Simulation summary

Compound, Space group, Functional, Result
MgPd4ScSn2, #166, DFT-r2SCAN, convex hull distance ΔE_hull 11 meV/atom; energy of cohesion 4.35 eV atom⁻¹; electronic DOS g(E_F) 0.42 per eV per atom; bare electronic specific heat coefficient γ 7.92 mJ/(mol K²); ρ 8.87 g cm⁻³; formation energy E_f calculated with spin–orbit coupling (SOC) -0.760 eV atom⁻¹
MgPdRuSc, #99, DFT-r2SCAN, convex hull distance ΔE_hull 70 meV/atom; energy of cohesion 4.61 eV atom⁻¹; electronic DOS g(E_F) 0.45 per eV per atom; bare electronic specific heat coefficient γ 4.28 mJ/(mol K²); ρ 7.11 g cm⁻³
Pt3CrTe8, C2/m, r2SCAN+rVV10, convex hull distance ΔE_hull 2 meV/atom; energy of cohesion 3.93 eV atom⁻¹; electronic DOS g(E_F) 0.18 per eV per atom; bare electronic specific heat coefficient γ 5.0 mJ/(mol K²); ρ 8.99 g cm⁻³; formation energy E_f calculated with spin–orbit coupling (SOC) -0.396 eV atom⁻¹
Sr5YTe6, C2/m, r2SCAN+rVV10, convex hull distance ΔE_hull 29 meV/atom; energy of cohesion 4.36 eV atom⁻¹; electronic DOS g(E_F) 0.25 per eV per atom; bare electronic specific heat coefficient γ 7.0 mJ/(mol K²); ρ 5.09 g cm⁻³; formation energy E_f calculated with spin–orbit coupling (SOC) -1.926 eV atom⁻¹
BaCuIrNi, #160, DFT-r2SCAN, convex hull distance ΔE_hull 38 meV/atom; energy of cohesion 4.55 eV atom⁻¹; electronic DOS g(E_F) 0.42 per eV per atom; bare electronic specific heat coefficient γ 4.00 mJ/(mol K²); ρ 8.94 g cm⁻³; formation energy E_f calculated with spin–orbit coupling (SOC) -0.123 eV atom⁻¹
Nb2Ta, #139, DFT-r2SCAN, convex hull distance ΔE_hull 4 meV/atom; energy of cohesion 6.94 eV atom⁻¹; electronic DOS g(E_F) 1.31 per eV per atom; bare electronic specific heat coefficient γ 9.27 mJ/(mol K²); ρ 11.27 g cm⁻³; formation energy E_f calculated with spin–orbit coupling (SOC) -0.003 eV atom⁻¹
B7CrSc3, #63, DFT-r2SCAN, convex hull distance ΔE_hull 4 meV/atom; energy of cohesion 6.17 eV atom⁻¹; electronic DOS g(E_F) 0.19 per eV per atom; bare electronic specific heat coefficient γ 4.8 mJ/(mol K²); ρ 3.97 g cm⁻³
Nb2Pd9Zr, #139, DFT-r2SCAN, convex hull distance ΔE_hull 17 meV/atom; energy of cohesion 5.18 eV atom⁻¹; electronic DOS g(E_F) 0.36 per eV per atom; bare electronic specific heat coefficient γ 10.2 mJ/(mol K²); ρ 10.99 g cm⁻³